With DFT (r2SCAN), we obtain for orthorhombic Ca$_{4}$Au$_{3}$In (space group Pmm2) an indium electric field gradient (V$_{zz}$) of 9.56 ×10²¹ V/m², a η$_{Q}$(In) of 0.55, an absolute value of the nuclear quadrupole coupling constant of indium of 178 MHz and an In NQR frequency ν$_{NQR}$ (highest line) of 29.0 MHz.